Simulation summary

compound; symmetry; functional; result
Al1 W2; P6_3/mmc, no. 194; vdW-DF-cx; "conventional cell volume (6 atoms) 91.42 Å³; volume per atom 15.24 Å³"
C3 N1 Ti4; Pm-3m, no. 221; PET-OMAD-S (machine-learned potential); "unit-cell volume 77.72 Å³; number of atoms in the cell 8; volume per atom 9.715 Å³"